Calculated properties

compound; symmetry; functional; result
ordered LiI0.75Br0.25; Pmn21, #31; r2SCAN+rVV10; "m*h,a 2.2 mₑ; effective mass of holes in the c direction 2.8 mₑ; hole mass along the b-axis 4.5 mₑ"
LiZnI3; P-1, #2; r2SCAN+rVV10; "effective hole mass 22° away from the [011] direction 0.64 mₑ; effective hole mass 19° away from the [01−1] direction 2.7 mₑ; effective mass of holes at 4° to the bc-plane normal 11 mₑ"
NaLa4AuO8; Cmmm, #65; DFT (r2SCAN); "effective mass of holes in the c direction 2.3 mₑ; m*h,a 2.3 mₑ"
La2CuTiS5; Cmc21, #36; DFT (r2SCAN); "m*h,a 1.5 mₑ; effective mass of holes in the c direction 11 mₑ"